When Ho4B6O15 in C2/c is calculated with r²SCAN (remark: 4f levels left out), the convex hull distance ΔE_hull is 32 meV atom⁻¹ and the calculated density is 6.83 g/cm³.
We ran r2SCAN+rVV10 and r2SCAN on AgAl3As2Te2 in P-4m2 and found that its wavenumber of the most intense infrared band is 336 cm⁻¹, its I_IR of the strongest band is 1188 km/mol, its infrared intensity sum is 2159 km/mol and its wavenumber of the highest-lying longitudinal polar phonon is 381 cm⁻¹.
We ran r2SCAN+rVV10 on a random alloy of AgInTe0.5Se1.5 in I-42d and found that its formation energy is -0.4 eV atom⁻¹.
We ran r2SCAN+rVV10 shifted to the HSE06 gap on SnCl₄·3H₂O in P2₁/c and found that its static index of refraction (electronic only) is 1.69, its high-frequency relative permittivity is 2.86, its refractive index at a wavelength of 589 nm is 1.72, its birefringence in the long-wavelength limit is 0.043, its optical birefringence at 589 nm is 0.044 and its V_d is 39.
When SrLaFeMoO₆ in P2₁ is calculated with r2SCAN+U, the site magnetic moment (max.) is 3.93 μ_B, the J_s is 0.00 T and the energy of the lowest non-ferromagnetic order relative to the ferromagnetic state is -132 meV per magnetic atom.
When InSnSb in R3m is calculated with r2SCAN+rVV10, the (ρλ)_max (worst transport axis) is 17.9 ×10⁻¹⁶ Ω m².
We ran r²SCAN on Ca₆Ag₂AuN in P2₁/c and found that its N(E_F) is 0.30 per eV per atom.
We ran r²SCAN on CdZnGe in Cmcm (remark: doubtful: it relaxed to a cell whose proportions differ from the given one's by over 8%; without LO-TO splitting) and found that its maximum zone-center phonon frequency (no LO-TO splitting) is 252 cm⁻¹.
When Va_Sb in K₆Na₃GaSb₄ in P6₃/mmc (on the 2a site, fractional coordinates 0, 0, 0) is calculated with r2SCAN+rVV10 with HSE06 band edges (remark: further charges may be stable), the zero-phonon transition energy for hole capture by the q = +1 defect is 0.69 eV, the E_rel (h⁺ capture at q = +1) is 0.20 eV, the average phonon energy ⟨ħω⟩ for hole trapping at a defect of charge +1 is 17 meV, the lower bound on the Huang–Rhys factor S for hole capture in charge state +1 is 11.6, the classical activation energy for non-radiative capture of a hole by the defect with charge +1 is 0.32 eV and the luminescence peak if a centre of charge +1 captures a hole radiatively is 0.50 eV.
We ran r²SCAN on Zr₄Al₂CN in P-3m1 and found that its ⟨q_Bader⟩(Zr) is 1.51 e, its ⟨q_Bader⟩(Al) is -0.96 e, its ⟨q_Bader⟩(C) is -2.17 e and its ⟨q_Bader⟩(N) is -1.96 e.
When Ba₂CdBiSb in Cmc2₁ is calculated with r2SCAN+rVV10, the Bi 6p orbital occupancy per atom is 4.8, the Bi 6p-band center vs. VBM (occupied states) is -1.37 eV, the Sb 5s orbital occupancy per atom is 1.8, the Sb 5s-band center vs. VBM (occupied states) is -8.60 eV, the Sb 5p orbital occupancy per atom is 4.8 and the Sb 5p-band center vs. VBM (occupied states) is -1.60 eV.
When La3Au3Bi2AsH3 in R3 is calculated with PBEsol, the formation energy is -0.7 eV atom⁻¹.
We ran HSE06 + spin-orbit coupling on n-type carriers in ordered Mg₀.₅Cd₀.₅GeP₂ in I-4 and found that its (S²σ/τ)_max at room temperature is 20 ×10¹⁰ W/(m K² s), its (S²σ/τ)_max at T = 600 K is 62 ×10¹⁰ W/(m K² s) and its (S²σ/τ)_max at T = 900 K is 100 ×10¹⁰ W/(m K² s).
When P_Si in 10H-carborundum in P3m1 (defect on 1c at 2/3, 1/3, 0.7, in the growth limit where it forms most readily) is calculated with r2SCAN with HSE06 band edges, the E_form (E_F at midgap) is 0.08 eV.
When AuSb in Cmcm is calculated with r2SCAN+rVV10, the unscreened intraband plasma energy is 6.84 eV, the minimum unscreened ħω_p over polarizations is 4.38 eV, the lowest plasmon energy ħω_pl is 11.07 eV, the plasmonic FOM (−Re ε/Im ε) at 633 nm is 0.73 and the fraction of incident sunlight absorbed by an opaque specimen is 30 %.
When Zn6S3Se2Te in R3m (+4.5% shear strain between [0001] and [1-100]) is calculated with r²SCAN, the strain energy is 3.669 meV atom⁻¹ and the shearing stress is 1.161 GPa.